At the MACE-MPA-0 (machine-learned potential) level, CuAl2-type Fe2B shows a unit cell volume (Z = 4) of 108.3 Å³. At the DFT-HSE06 level, orthorhombic AuO(OH) [Pmn21, No. 31] shows a unit cell volume of 102.9 Å³ and a number of formula units Z of 2. At the DFT-HSE06 level, La2SbTe [R-3m] shows a unit cell volume (hexagonal axes, Z = 3) of 411.6 Å³. At the rev-vdW-DF2 level, hexagonal Ta3Te4 [P63/m, No. 176] shows a unit cell volume of 359.9 Å³ and a number of formula units Z of 2. According to DFT (LDA), orthorhombic MgCuSn2 [Cmcm, No. 63] has a unit cell volume (Z = 4) of 328.5 Å³. At the DFT-r2SCAN level, body-centered cubic Au shows a unit cell volume (2 atoms) of 35.18 Å³. According to DFT-PBEsol, tetragonal TiSeN2S [I-4m2, No. 119] has a unit cell volume of 140.9 Å³ and a number of formula units Z of 2. According to MACE-MPA-0 (machine-learned potential), trigonal Sn6SSeTe4 [P-3m1, No. 164] has a unit cell volume of 365.5 Å³ and a number of atoms in the cell of 12. According to vdW-DF3-opt2, monoclinic Bi2ScGaO6 [Cm, No. 8] has a unit cell volume of 280.8 Å³ and a number of formula units Z of 2. At the DFT-r2SCAN level, cubic TiTc [Pm-3m, No. 221] shows a unit cell volume of 29.52 Å³ and a number of formula units Z of 1. According to DFT-HSE06, triclinic ZnTl3AsSe4 [P1, No. 1] has a unit cell volume (Z = 1) of 264.5 Å³ and a volume per atom of 29.39 Å³. According to DFT-r2SCAN, Rh2Au2Zn3 [R-3m] has a unit cell volume (hexagonal axes) of 319.4 Å³, a number of atoms in the cell of 21 and a volume per atom of 15.21 Å³. According to DFT-PBEsol, orthorhombic Cu5PS4Cl2 [Amm2, No. 38] has a unit cell volume of 398.0 Å³ and a number of formula units Z of 2. At the DFT-r2SCAN level, orthorhombic LiSrGe2 [Pnma, No. 62] shows a unit cell volume (Z = 4) of 370.4 Å³ and a volume per atom of 23.15 Å³. At the r2SCAN+U level, cubic Ba14Mn15GeO35 [F23, No. 196] shows a unit cell volume (Z = 4) of 4355 Å³ and a volume per atom of 16.75 Å³. According to DFT-r2SCAN, tetragonal ScRh2As2 [I4/mmm, No. 139] has a unit cell volume (Z = 2) of 166.2 Å³.